Computed values

## trigonal ZrAs2O6F2 in P-3m1
SevenNet-0+D3(BJ) (machine-learned potential) results
atomic volume: 15.7 Å³/atom